Computed values

* Li2PaPuCl8 in P-1: r2SCAN+rVV10 E above hull 78 meV atom⁻¹, cohesive energy per atom 4.23 eV atom⁻¹, density of states at the Fermi energy 0.29 per eV per atom, bare linear specific-heat coefficient γ_b 8.0 mJ/(mol K²), density 3.92 g/cm^3, DFT+SOC formation energy -2.179 eV atom⁻¹
* orthorhombic IrN2RhSr2 in Pmmm, No. 47: PBEsol+DMFT γ 6.474 mJ/(mol K²)
* monoclinic Br4I3Na8 in C2/m, No. 12: r2SCAN+rVV10 E above hull 75 meV atom⁻¹, cohesive energy per atom 2.76 eV atom⁻¹, density of states at the Fermi energy 0.07 per eV per atom, bare linear specific-heat coefficient γ_b 2.4 mJ/(mol K²), density 3.20 g/cm^3, DFT+SOC formation energy -1.466 eV atom⁻¹
* cubic Ni6PdY12 in Im-3, No. 204: r2SCAN meta-GGA E above hull 39 meV atom⁻¹, cohesive energy per atom 4.59 eV atom⁻¹, density of states at the Fermi energy 0.99 per eV per atom, bare linear specific-heat coefficient γ_b 44.3 mJ/(mol K²), density 5.65 g/cm^3
* Cu3As in Pm-3m: r2SCAN meta-GGA E above hull 46 meV atom⁻¹, cohesive energy per atom 3.60 eV atom⁻¹, density of states at the Fermi energy 0.28 per eV per atom, bare linear specific-heat coefficient γ_b 2.64 mJ/(mol K²), density 8.66 g/cm^3; vs observed: Cu3As (domeykite, I-43d): density 7.81 g/cm³
* MnCo in Cm: r2SCAN meta-GGA E above hull 100 meV atom⁻¹, cohesive energy per atom 4.07 eV atom⁻¹, density of states at the Fermi energy 0.52 per eV per atom, bare linear specific-heat coefficient γ_b 2.48 mJ/(mol K²), density 7.73 g/cm^3
* orthorhombic Cu4Dy3Sn4 in Immm, No. 71: r2SCAN meta-GGA (remark: 4f levels left out) E above hull 0.0 meV atom⁻¹, density of states at the Fermi energy 0.19 per eV per atom, bare linear specific-heat coefficient γ_b 5.0 mJ/(mol K²), density 9.00 g/cm^3, DFT+SOC formation energy -0.567 eV atom⁻¹
* tetragonal Cu2Sn in P4/nmm, No. 129: r2SCAN meta-GGA E above hull 39 meV atom⁻¹, cohesive energy per atom 3.64 eV atom⁻¹, density of states at the Fermi energy 0.32 per eV per atom, bare linear specific-heat coefficient γ_b 2.25 mJ/(mol K²), density 8.67 g/cm^3, DFT+SOC formation energy 0.041 eV atom⁻¹
* monoclinic O4SnTe in C2, No. 5: PET-MAD, harmonic, on a structure that the potential relaxed and DFT didn't ω_upper/ω_lower of the lowest phonon gap (MLIP, 1 if none) 1.02, zero-point energy from a machine-learned potential 64.9 meV atom⁻¹, vibrational entropy at 298 K from a machine-learning potential 124.8 J/(mol K)
* hexagonal CeNi2Zn in P63/mmc, No. 194: r2SCAN meta-GGA E above hull 46 meV atom⁻¹, cohesive energy per atom 4.01 eV atom⁻¹, bare linear specific-heat coefficient γ_b 10.04 mJ/(mol K²), density 8.72 g/cm^3
* LiSrBO3 in P21/c: r2SCAN meta-GGA vibrational entropy at 50 K 6.0 J/(mol K), vibrational entropy at 100 K 25.2 J/(mol K), vibrational entropy at 200 K 68.4 J/(mol K), vibrational entropy at 298 K 104.4 J/(mol K), vibrational entropy at 600 K 186.6 J/(mol K), vibrational entropy at 1000 K 256.2 J/(mol K)
* hexagonal AuCa3In3Sn2 in P-62m, No. 189: r2SCAN meta-GGA E above hull 0.0 meV atom⁻¹, cohesive energy per atom 3.27 eV atom⁻¹, density of states at the Fermi energy 0.19 per eV per atom, bare linear specific-heat coefficient γ_b 4.14 mJ/(mol K²), density 6.40 g/cm^3, DFT+SOC formation energy -0.674 eV atom⁻¹
* tetragonal CeOsSi in P4/nmm, No. 129: r2SCAN meta-GGA E above hull 19 meV atom⁻¹, cohesive energy per atom 6.29 eV atom⁻¹, density of states at the Fermi energy 0.94 per eV per atom, bare linear specific-heat coefficient γ_b 6.69 mJ/(mol K²), density 9.71 g/cm^3, DFT+SOC formation energy -0.695 eV atom⁻¹
* cubic Rh3Sn in Pm-3m, No. 221: PBEsol+DMFT γ 10.364 mJ/(mol K²)
* tetragonal BaCaCoLa2 in P4/mmm, No. 123: r2SCAN meta-GGA E above hull 110 meV atom⁻¹, cohesive energy per atom 3.27 eV atom⁻¹, density of states at the Fermi energy 0.88 per eV per atom, bare linear specific-heat coefficient γ_b 10.45 mJ/(mol K²), density 4.65 g/cm^3
* non-crystalline Se50Sb20S16Ge14: r2SCAN+rVV10 (remark: a learned potential made the glass) vibrational entropy at 300 K 4.86 k_B per atom, ZPE 28.2 meV atom⁻¹